Calculations on Ni4N [Pm-3m] with PBEsol+DMFT yield a maximum long-time d-shell magnetic moment in the paramagnetic phase of 0.792 μ_B and a maximum equal-time d-shell moment of 1.070 μ_B. Calculations on Co6PdPtNi [#8] with PBEsol+DMFT yield a maximum long-time d-shell magnetic moment in the paramagnetic phase of 1.028 μ_B, a maximum equal-time d-shell moment of 1.699 μ_B and a quasiparticle mass renormalization of 2.510. With PBEsol+DMFT, we obtain for MnCu2Ga [#123] (remark: not the ground state) a maximum long-time d-shell magnetic moment in the paramagnetic phase of 3.173 μ_B and a maximum equal-time d-shell moment of 3.386 μ_B. With PBEsol+DMFT, we obtain for Ti3Cr2N5(001) surface [#71] (7.3 Å film) a maximum long-time d-shell magnetic moment in the paramagnetic phase of 2.309 μ_B and a maximum equal-time d-shell moment of 2.718 μ_B. With PBEsol+DMFT, we obtain for Ti4Nb2CN5 [C2/m] a maximum long-time d-shell magnetic moment in the paramagnetic phase of 0.081 μ_B and a maximum equal-time d-shell moment of 1.616 μ_B. Calculations on Fe3Pt [P4/mmm] with PBEsol+DMFT yield a maximum long-time d-shell magnetic moment in the paramagnetic phase of 2.319 μ_B and a maximum equal-time d-shell moment of 2.639 μ_B. Calculations on NiGaSi2O6 [#146] (R3 order with 50% unlike pairs) with PBEsol+DMFT yield a maximum long-time d-shell magnetic moment in the paramagnetic phase of 1.872 μ_B and a maximum equal-time d-shell moment of 1.910 μ_B. Calculations on NaRuBiSbO6 [#146] (-1.2% biaxial strain in the (0001) plane) with PBEsol+DMFT yield a maximum long-time d-shell magnetic moment in the paramagnetic phase of 0.914 μ_B and a maximum equal-time d-shell moment of 1.375 μ_B. With PBEsol+DMFT, we obtain for Ag2NiAl4 [#166] a maximum long-time d-shell magnetic moment in the paramagnetic phase of 0.016 μ_B, a maximum equal-time d-shell moment of 0.926 μ_B and a quasiparticle mass renormalization of 1.059. Calculations on LiErNiSn [#216] with PBEsol+DMFT yield a maximum long-time d-shell magnetic moment in the paramagnetic phase of 0.017 μ_B and a maximum equal-time d-shell moment of 0.985 μ_B. With PBEsol+DMFT, we obtain for FeGa2Te4 [P-42m] (-2.4% uniaxial strain along [001]) (remark: not the ground state) a maximum long-time d-shell magnetic moment in the paramagnetic phase of 3.021 μ_B and a maximum equal-time d-shell moment of 3.109 μ_B. Calculations on D019 Fe3Ge (+1.2% uniaxial strain along [0001]) with PBEsol+DMFT yield a maximum long-time d-shell magnetic moment in the paramagnetic phase of 1.390 μ_B, a maximum equal-time d-shell moment of 2.147 μ_B and a quasiparticle mass renormalization of 3.478. With PBEsol+DMFT, we obtain for PdO2F5 [#1] (-2.4% uniaxial strain along [001]) a maximum long-time d-shell magnetic moment in the paramagnetic phase of 0.033 μ_B, a maximum equal-time d-shell moment of 1.023 μ_B and a quasiparticle mass renormalization of 1.006. Calculations on Ta2Cr3C2N3 [#156] with PBEsol+DMFT yield a maximum long-time d-shell magnetic moment in the paramagnetic phase of 0.327 μ_B, a maximum equal-time d-shell moment of 1.929 μ_B and a quasiparticle mass renormalization of 1.278. With PBEsol+DMFT, we obtain for MgFePd6 [#42] a maximum long-time d-shell magnetic moment in the paramagnetic phase of 3.061 μ_B and a maximum equal-time d-shell moment of 3.161 μ_B. With PBEsol+DMFT, we obtain for Mn4N [#221] (+3% biaxial strain in the (110) plane, other dimensions held) a maximum long-time d-shell magnetic moment in the paramagnetic phase of 3.431 μ_B and a maximum equal-time d-shell moment of 3.632 μ_B. With PBEsol+DMFT, we obtain for CuNi4AlP [#123] (on the lattice of PdNi4AlP) a maximum long-time d-shell magnetic moment in the paramagnetic phase of 0.042 μ_B, a maximum equal-time d-shell moment of 0.986 μ_B and a quasiparticle mass renormalization of 1.252. Calculations on RuPt3 [#47] with PBEsol+DMFT yield a maximum long-time d-shell magnetic moment in the paramagnetic phase of 0.332 μ_B, a maximum equal-time d-shell moment of 1.637 μ_B and a quasiparticle mass renormalization of 1.134. Calculations on a neutral missing Ni atom in MgRh4NiIn2 [#123] (32-atom cell) with PBEsol+DMFT yield a maximum long-time d-shell magnetic moment in the paramagnetic phase of 0.714 μ_B and a maximum equal-time d-shell moment of 1.146 μ_B. Calculations on Ni8N [#225] with PBEsol+DMFT yield a maximum long-time d-shell magnetic moment in the paramagnetic phase of 0.557 μ_B, a maximum equal-time d-shell moment of 1.060 μ_B and a quasiparticle mass renormalization of 2.402.